Simulation summary

| formula | space group | system | functional | result |
|---|---|---|---|---|
| Ca$_2$Zr$_2$N$_3$ | #166 | spin-orbit: if heavy | r2SCAN | e-ph-limited resistivity at 300 K, minimised over current direction 10.86 μΩ-cm; ρ$_{max}$/ρ$_{min}$ over crystal directions 25.39; r2SCAN Ziman electron-phonon resistivity at 77 K, SOC-corrected where applicable 1.48 μΩ-cm; r2SCAN phonon-limited temperature coefficient of resistivity α at 300 K with any correction for spin-orbit coupling 0.425 % per K; Drude relaxation time at 300 K (r2SCAN, with any spin-orbit correction) 17.1 fs; unscreened plasma frequency (r2SCAN, spin-orbit corrected where applicable) 4.23 eV |
| VFeCo$_4$Ga$_2$ | #141 | - | PBEsol | e-ph-limited resistivity at 300 K, minimised over current direction 32.31 μΩ-cm |
| Hf$_6$N | #162 | - | r2SCAN | e-ph-limited resistivity at 300 K, minimised over current direction 58.45 μΩ-cm |
| AgTe$_5$ | #63 | - | PBEsol | e-ph-limited resistivity at 300 K, minimised over current direction 29.61 μΩ-cm; ρ$_{max}$/ρ$_{min}$ over crystal directions 1.27; resistivity due to phonon scattering at 77 K, calculated with Ziman's formula 7.42 μΩ-cm; phonon-limited (1/ρ)(dρ/dT) at T = 300 K 0.341 % per K; Drude transport lifetime τ$_{tr}$ at T = 300 K 4.2 fs; ħω_p (PBEsol) 5.88 eV |